{"compound": "Pb2Bi2Se5", "space_group": "P-3m1", "method": "r²SCAN+rVV10", "calculated smallest direct gap [eV]": 0.73, "calculated band gap in the presence of spin-orbit coupling [eV]": 0.15}
{"compound": "ScCoIr2B", "space_group": "P4/mmm", "method": "r²SCAN", "Sc-3d N(E_F) per eV per Sc atom": 0.088, "Co-3d N(E_F) per eV per Co atom": 0.62, "Ir-5d N(E_F) per eV per Ir atom": 0.21, "B-2p N(E_F) per eV per B atom": 0.14}
{"compound": "LaAuGa2", "space_group": "C2/m", "method": "r²SCAN", "volume per atom [Å^3/atom]": 22}
{"compound": "Ba2(O2)F2", "space_group": "P2_1/c", "method": "r²SCAN", "E_hull [meV atom⁻¹]": 94, "cohesive energy [eV per atom]": 4.96, "ρ [g cm⁻³]": 5.07}